Calculated properties

Ca2Au8Zn3Ga (C222) by DFT (r2SCAN) → magnitude of CQ(Ga) 5.04 MHz, frequency of the uppermost Ga NQR line 2.52 MHz
K2NpBr6 (P-31m) by r2SCAN+rVV10 → magnitude of CQ(Br) 80.3 MHz, frequency of the uppermost Br NQR line 40.2 MHz
Mg2Zr4Ti intermetallic (Cmmm) by DFT (r2SCAN) → magnitude of CQ(Ti) 3.40 MHz, frequency of the uppermost Ti NQR line 0.727 MHz
Na6Mg2(CO3)4(SO4) (Fd-3) by DFT (r2SCAN) → magnitude of CQ(Mg) 1.61 MHz, frequency of the uppermost Mg NQR line 0.482 MHz, carbon electric field gradient (Vzz) 3.27 ×10²¹ V/m², C quadrupolar asymmetry parameter ηQ 0.00, sulfur electric field gradient (Vzz) 0.00 ×10²¹ V/m²
Mg2HfZr (P4mm) by DFT (r2SCAN) → magnitude of CQ(Zr) 12.0 MHz, frequency of the uppermost Zr NQR line 3.61 MHz
MgAg4In intermetallic (C2/m) by DFT (r2SCAN) → magnitude of CQ(In) 42.6 MHz, frequency of the uppermost In NQR line 6.74 MHz
Cs2NaAlP2 (cesium sodium aluminum phosphide) (Ibam) by r2SCAN+rVV10 → magnitude of CQ(Na) 3.47 MHz, frequency of the uppermost Na NQR line 1.85 MHz, aluminum electric field gradient (Vzz) -0.23 ×10²¹ V/m², Al quadrupolar asymmetry parameter ηQ 0.87, magnitude of CQ(Al) 0.831 MHz, frequency of the uppermost Al NQR line 0.225 MHz
Mg2Zr3Au3 (P63/mcm) by DFT (r2SCAN) → magnitude of CQ(Zr) 18.7 MHz, frequency of the uppermost Zr NQR line 5.53 MHz
NaNbO2F2 (P21/c) by DFT (r2SCAN) → magnitude of CQ(Nb) 38.2 MHz, frequency of the uppermost Nb NQR line 6.07 MHz
SrHf2F10 (strontium hafnium fluoride) (C2/c) by DFT (r2SCAN) → magnitude of CQ(Hf) 873 MHz, frequency of the uppermost Hf NQR line 185 MHz
VPd4Pt4 intermetallic (I4/mmm) by DFT (r2SCAN) → magnitude of CQ(Pd) 48.0 MHz, frequency of the uppermost Pd NQR line 13.7 MHz
SrZnSbF (P4/nmm) by DFT (r2SCAN) → magnitude of CQ(Zn) 3.83 MHz, frequency of the uppermost Zn NQR line 1.15 MHz, antimony electric field gradient (Vzz) 0.68 ×10²¹ V/m², Sb quadrupolar asymmetry parameter ηQ 0.00, magnitude of CQ(Sb) 8.96 MHz, frequency of the uppermost Sb NQR line 2.69 MHz
Ti2PdPt intermetallic (P4/mmm) by DFT (r2SCAN) → magnitude of CQ(Pd) 10.1 MHz, frequency of the uppermost Pd NQR line 3.02 MHz
SrMgPdSn2 intermetallic (I-4m2) by DFT (r2SCAN) → magnitude of CQ(Mg) 1.51 MHz, frequency of the uppermost Mg NQR line 0.452 MHz, palladium electric field gradient (Vzz) 0.24 ×10²¹ V/m², Pd quadrupolar asymmetry parameter ηQ 0.00, magnitude of CQ(Pd) 3.87 MHz, frequency of the uppermost Pd NQR line 1.16 MHz
Sc3MgC (scandium magnesium carbide) (P63/mmc) by DFT (r2SCAN) → magnitude of CQ(Mg) 1.07 MHz, frequency of the uppermost Mg NQR line 0.322 MHz, carbon electric field gradient (Vzz) -0.72 ×10²¹ V/m², C quadrupolar asymmetry parameter ηQ 0.00
CsBiF6 (R-3) by DFT (r2SCAN) → magnitude of CQ(Bi) 53.7 MHz, frequency of the uppermost Bi NQR line 8.95 MHz, fluorine electric field gradient (Vzz) 17.4 ×10²¹ V/m², F quadrupolar asymmetry parameter ηQ 0.06
cesium hexafluororhenate(IV) (P-3m1) by DFT (r2SCAN) → magnitude of CQ(Re) 258 MHz, frequency of the uppermost Re NQR line 77.4 MHz, fluorine electric field gradient (Vzz) 10.6 ×10²¹ V/m², F quadrupolar asymmetry parameter ηQ 0.06
Ca2Co2RhIr2B4 (Fmmm) by DFT (r2SCAN) → magnitude of CQ(B) 0.930 MHz, frequency of the uppermost B NQR line 0.472 MHz
LaNi2RhGa4 (R-3m) by DFT (r2SCAN) → magnitude of CQ(Ni) 4.51 MHz, frequency of the uppermost Ni NQR line 2.25 MHz, rhodium electric field gradient (Vzz) -0.72 ×10²¹ V/m², Rh quadrupolar asymmetry parameter ηQ 0.00
KCrUO6(NO3) (P21/c) by DFT (r2SCAN) → magnitude of CQ(N) 0.316 MHz, frequency of the uppermost N NQR line 0.254 MHz
LaNiIn intermetallic (P-62m) by DFT (r2SCAN) → magnitude of CQ(In) 33.6 MHz, frequency of the uppermost In NQR line 5.59 MHz
Ni5GaB (nickel gallium boride) (P4/mmm) by DFT (r2SCAN) → magnitude of CQ(B) 0.273 MHz, frequency of the uppermost B NQR line 0.137 MHz
NaLi2VS4 (sodium lithium vanadium sulfide) (I-42m) by DFT (r2SCAN) → magnitude of CQ(Li) 0.062 MHz, frequency of the uppermost Li NQR line 0.031 MHz, vanadium electric field gradient (Vzz) -0.27 ×10²¹ V/m², V quadrupolar asymmetry parameter ηQ 0.00, magnitude of CQ(V) 0.336 MHz, frequency of the uppermost V NQR line 0.072 MHz
HfCoSi (hafnium cobalt silicide) (P4/nmm) by DFT (r2SCAN) → magnitude of CQ(Co) 25.8 MHz, frequency of the uppermost Co NQR line 5.53 MHz, silicon electric field gradient (Vzz) 0.01 ×10²¹ V/m²